Simulation summary

r2SCAN with spin–orbit coupling predicts that zirconium thallium carbide (No. 194) (remark: The undoped crystal's own electrons and holes change the coefficient by 10 μV/K or more up to 10²¹ per cm³ at 300 K, up to 10²¹ at 600 K and up to 10²¹ at 900 K, and the second set's often at heavier doping and lower temperature too. Those values hang on the overlap, and on giving electrons and holes the same relaxation time. r2SCAN can close a real gap. HSE06 gives these bands no gap) has an undoped electrical conductivity over relaxation time along the a axis at room temperature of 410 ×10¹⁸ per Ω m s, an undoped electrical conductivity over relaxation time along the a axis at 600 K of 410 ×10¹⁸ per Ω m s, an undoped electrical conductivity over relaxation time along the a axis at 900 K of 400 ×10¹⁸ per Ω m s, a σ_c/τ (undoped, 300 K) of 53 ×10¹⁸ per Ω m s, a σ_c/τ (undoped, 600 K) of 54 ×10¹⁸ per Ω m s and a σ_c/τ (undoped, 900 K) of 55 ×10¹⁸ per Ω m s.

HSE06 with spin–orbit coupling predicts that Zn2TeSe (No. 160) has an undoped electrical conductivity over relaxation time along the a axis at 600 K of 1.4e-05 ×10¹⁸ per Ω m s, an undoped electrical conductivity over relaxation time along the a axis at 900 K of 0.0015 ×10¹⁸ per Ω m s, a σ_c/τ (undoped, 600 K) of 8.9e-06 ×10¹⁸ per Ω m s and a σ_c/τ (undoped, 900 K) of 0.00098 ×10¹⁸ per Ω m s.

r2SCAN with spin–orbit coupling gives FeGeS (No. 14) (remark: The undoped crystal's own electrons and holes change the coefficient by 10 μV/K or more up to 10¹⁹ per cm³ at 600 K and up to 10²⁰ at 900 K, and the second set's often at heavier doping and lower temperature too. Those values, of which some even have their sign reversed, hang on the gap, and on giving electrons and holes the same relaxation time. r2SCAN usually makes a gap too narrow) an undoped σ/τ along the least conducting axis at room temperature of 0.00018 ×10¹⁸ per Ω m s, an undoped σ/τ along the least conducting axis at 600 K of 0.082 ×10¹⁸ per Ω m s and an undoped σ/τ along the least conducting axis at 900 K of 0.75 ×10¹⁸ per Ω m s.

r2SCAN with spin–orbit coupling predicts that wurtzite-stannite Cu2HgGeS4 (Pmn21) (remark: The undoped crystal's own electrons and holes change the coefficient by 10 μV/K or more up to 10¹⁹ per cm³ at 600 K and up to 10²⁰ at 900 K, and the second set's often at heavier doping and lower temperature too. Those values, of which some even have their sign reversed, hang on the gap, and on giving electrons and holes the same relaxation time. r2SCAN usually makes a gap too narrow. HSE06 gives these bands a gap of 1.18 eV) has an intrinsic conductivity per unit relaxation time (σ/τ) at room temperature of 0.0017 ×10¹⁸ per Ω m s, an intrinsic conductivity per unit relaxation time (σ/τ) at T = 600 K of 0.14 ×10¹⁸ per Ω m s and an intrinsic conductivity per unit relaxation time (σ/τ) at T = 900 K of 0.77 ×10¹⁸ per Ω m s.

r2SCAN with spin–orbit coupling gives Ca3BiP (No. 62) (remark: The undoped crystal's own electrons and holes change the coefficient by 10 μV/K or more up to 10¹⁸ per cm³ at 900 K, and the second set's often at heavier doping and lower temperature too. Those values hang on the gap, and on giving electrons and holes the same relaxation time. r2SCAN usually makes a gap too narrow) an intrinsic conductivity per unit relaxation time (σ/τ) at T = 600 K of 6.1e-05 ×10¹⁸ per Ω m s and an intrinsic conductivity per unit relaxation time (σ/τ) at T = 900 K of 0.0046 ×10¹⁸ per Ω m s.

r2SCAN with spin–orbit coupling predicts that Zr2Ni2InSb (I-42d) (remark: The undoped crystal's own electrons and holes change the coefficient by 10 μV/K or more up to 10¹⁹ per cm³ at 600 K and up to 10²⁰ at 900 K, and the second set's often at heavier doping and lower temperature too. Those values, of which some even have their sign reversed, hang on the gap, and on giving electrons and holes the same relaxation time. HSE06 gives these bands a gap of 0.58 eV) has an intrinsic conductivity per unit relaxation time (σ/τ) at room temperature of 7.3e-05 ×10¹⁸ per Ω m s, an intrinsic conductivity per unit relaxation time (σ/τ) at T = 600 K of 0.067 ×10¹⁸ per Ω m s and an intrinsic conductivity per unit relaxation time (σ/τ) at T = 900 K of 0.78 ×10¹⁸ per Ω m s.

HSE06 with spin–orbit coupling predicts that niobium oxytriiodide (No. 5) has an intrinsic conductivity per unit relaxation time (σ/τ) along the best-conducting principal axis at T = 900 K of 0.0047 ×10¹⁸ per Ω m s, an electrical conductivity divided by relaxation time (undoped, second-best conducting axis, 900 K) of 0.0010 ×10¹⁸ per Ω m s and an undoped σ/τ along the least conducting axis at 900 K of 0.00051 ×10¹⁸ per Ω m s.

r2SCAN with spin–orbit coupling gives Ag2MgGeSe4 (No. 82) (remark: The undoped crystal's own electrons and holes change the coefficient by 10 μV/K or more up to 10¹⁸ per cm³ at 900 K, and the second set's often at heavier doping and lower temperature too. Those values hang on the gap, and on giving electrons and holes the same relaxation time. r2SCAN usually makes a gap too narrow. HSE06 gives these bands a gap of 1.54 eV) an undoped electrical conductivity over relaxation time along the a axis at 600 K of 0.00035 ×10¹⁸ per Ω m s, an undoped electrical conductivity over relaxation time along the a axis at 900 K of 0.017 ×10¹⁸ per Ω m s, a σ_c/τ (undoped, 600 K) of 0.00037 ×10¹⁸ per Ω m s and a σ_c/τ (undoped, 900 K) of 0.018 ×10¹⁸ per Ω m s.

HSE06 with spin–orbit coupling predicts that ZnGeAsP (No. 24) has an undoped electrical conductivity over relaxation time along the a axis at 900 K of 0.00054 ×10¹⁸ per Ω m s, a ratio of b-axis electrical conductivity to relaxation time at 900 K without doping of 0.00053 ×10¹⁸ per Ω m s and a σ_c/τ (undoped, 900 K) of 0.00056 ×10¹⁸ per Ω m s.

r2SCAN with spin–orbit coupling predicts that Ag2MgSnS4 (No. 82) (remark: The undoped crystal's own electrons and holes change the coefficient by 10 μV/K or more up to 10¹⁸ per cm³ at 900 K, and the second set's often at heavier doping and lower temperature too. Those values hang on the gap, and on giving electrons and holes the same relaxation time. r2SCAN usually makes a gap too narrow. HSE06 gives these bands a gap of 1.94 eV) has an intrinsic conductivity per unit relaxation time (σ/τ) at T = 900 K of 0.0033 ×10¹⁸ per Ω m s.

r2SCAN with spin–orbit coupling predicts that palladium dioxide (No. 58) (remark: The undoped crystal's own electrons and holes change the coefficient by 10 μV/K or more up to 10²⁰ per cm³ at 600 K and up to 10²¹ at 900 K, and the second set's often at heavier doping and lower temperature too. Those values, of which some even have their sign reversed, hang on the gap, and on giving electrons and holes the same relaxation time. r2SCAN usually makes a gap too narrow. HSE06 gives these bands a gap of 1.41 eV) has an undoped electrical conductivity over relaxation time along the a axis at room temperature of 0.00081 ×10¹⁸ per Ω m s, an undoped electrical conductivity over relaxation time along the a axis at 600 K of 0.20 ×10¹⁸ per Ω m s, an undoped electrical conductivity over relaxation time along the a axis at 900 K of 1.9 ×10¹⁸ per Ω m s, a ratio of b-axis electrical conductivity to relaxation time at room temperature without doping of 0.0020 ×10¹⁸ per Ω m s, a ratio of b-axis electrical conductivity to relaxation time at 600 K without doping of 0.42 ×10¹⁸ per Ω m s and a ratio of b-axis electrical conductivity to relaxation time at 900 K without doping of 3.4 ×10¹⁸ per Ω m s.

HSE06 with spin–orbit coupling gives Sr3SiO (No. 74) an undoped electrical conductivity over relaxation time along the a axis at room temperature of 1.4e-05 ×10¹⁸ per Ω m s, an undoped electrical conductivity over relaxation time along the a axis at 600 K of 0.013 ×10¹⁸ per Ω m s, an undoped electrical conductivity over relaxation time along the a axis at 900 K of 0.17 ×10¹⁸ per Ω m s, a ratio of b-axis electrical conductivity to relaxation time at room temperature without doping of 1.3e-05 ×10¹⁸ per Ω m s, a ratio of b-axis electrical conductivity to relaxation time at 600 K without doping of 0.013 ×10¹⁸ per Ω m s and a ratio of b-axis electrical conductivity to relaxation time at 900 K without doping of 0.18 ×10¹⁸ per Ω m s.

r2SCAN with spin–orbit coupling gives AgInO(SeO4) (No. 15) (remark: The undoped crystal's own electrons and holes change the coefficient by 10 μV/K or more up to 10¹⁹ per cm³ at 900 K, and the second set's often at heavier doping and lower temperature too. Those values, of which some even have their sign reversed, hang on the gap, and on giving electrons and holes the same relaxation time. r2SCAN usually makes a gap too narrow. HSE06 gives these bands a gap of 2.26 eV) an intrinsic conductivity per unit relaxation time (σ/τ) along the best-conducting principal axis at T = 600 K of 0.00038 ×10¹⁸ per Ω m s, an intrinsic conductivity per unit relaxation time (σ/τ) along the best-conducting principal axis at T = 900 K of 0.022 ×10¹⁸ per Ω m s, an electrical conductivity divided by relaxation time (undoped, second-best conducting axis, 600 K) of 0.00036 ×10¹⁸ per Ω m s, an electrical conductivity divided by relaxation time (undoped, second-best conducting axis, 900 K) of 0.021 ×10¹⁸ per Ω m s, an undoped σ/τ along the least conducting axis at 600 K of 0.00028 ×10¹⁸ per Ω m s and an undoped σ/τ along the least conducting axis at 900 K of 0.016 ×10¹⁸ per Ω m s.

HSE06 with spin–orbit coupling gives Bi3AsTe6 (No. 160) an intrinsic conductivity per unit relaxation time (σ/τ) at room temperature of 0.55 ×10¹⁸ per Ω m s, an intrinsic conductivity per unit relaxation time (σ/τ) at T = 600 K of 2.4 ×10¹⁸ per Ω m s and an intrinsic conductivity per unit relaxation time (σ/τ) at T = 900 K of 4.9 ×10¹⁸ per Ω m s.

HSE06 with spin–orbit coupling gives HfCoAs (No. 62) a σ_c/τ (undoped, 300 K) of 8.5 ×10¹⁸ per Ω m s, a σ_c/τ (undoped, 600 K) of 15 ×10¹⁸ per Ω m s and a σ_c/τ (undoped, 900 K) of 23 ×10¹⁸ per Ω m s.

r2SCAN with spin–orbit coupling predicts that AuAlTe (No. 12) (remark: The undoped crystal's own electrons and holes change the coefficient by 10 μV/K or more up to 10²⁰ per cm³ at 300 K, up to 10²⁰ at 600 K and up to 10²⁰ at 900 K, and the second set's often at heavier doping and lower temperature too. Those values, of which some even have their sign reversed, hang on the overlap, and on giving electrons and holes the same relaxation time. r2SCAN can close a real gap. HSE06 gives these bands no gap) has an intrinsic conductivity per unit relaxation time (σ/τ) along the best-conducting principal axis at room temperature of 55 ×10¹⁸ per Ω m s, an intrinsic conductivity per unit relaxation time (σ/τ) along the best-conducting principal axis at T = 600 K of 60 ×10¹⁸ per Ω m s, an intrinsic conductivity per unit relaxation time (σ/τ) along the best-conducting principal axis at T = 900 K of 69 ×10¹⁸ per Ω m s, an electrical conductivity divided by relaxation time (undoped, second-best conducting axis, 300 K) of 55 ×10¹⁸ per Ω m s, an electrical conductivity divided by relaxation time (undoped, second-best conducting axis, 600 K) of 58 ×10¹⁸ per Ω m s and an electrical conductivity divided by relaxation time (undoped, second-best conducting axis, 900 K) of 65 ×10¹⁸ per Ω m s.